Simulation summary

Compound; Symmetry; Case; Method; Result
hexagonal Cr1 Ge1 Ta1; P6̄2m; wavelength: 633, thickness: 10; GGA-PBEsol; "least plasma energy over polarisations 1.51 eV; ratio of the second-greatest to the greatest of the three principal plasma energies 0.64; reflectance at 633 nm 51 %; plasmonic quality −ε1/ε2 at 633 nm 0.00; lightness L* 82; redness a* -6"
Cu2GaSbS4; Pmn21; -; r2SCAN shifted to the HSE06 gap; "refractive index at long wavelengths 3.07; electronic permittivity 9.44; refractive index at 589 nm 3.81; birefringence at long wavelengths 0.193; birefringence at 589 nm 0.726; onset of direct absorption at 1 per μm 1.69 eV"